| Formula | Space group | Method | Result |
|---|---|---|---|
| AuCl<sub>3</sub> | P2<sub>1</sub>/c, no. 14 | rMS-RPBEl | threshold energy for strong absorption (10 per micrometer) 1.977 eV; optical reflectivity at a wavelength of 589 nm 27.04 %; real refractive index (589 nm) 2.941; extinction coefficient at 589 nm 0.770; real refractive index (193 nm) 1.673; extinction coefficient at 193 nm 0.497 |
| C8H8CuN6O4 | P21/c | r2SCAN+rVV10 | electron effective mass m* (in-plane) 1.7 m_e; electron density-of-states effective mass 2.1 m_e; conduction band effective density of states N<sub>c</sub> at 300 K 7.7e+19 cm⁻³; ΔE to next CB (same spin) 0.14 eV; separation between the spin-up and spin-down conduction band minima 0.10 eV; valence-band hole effective mass 8.0 m_e |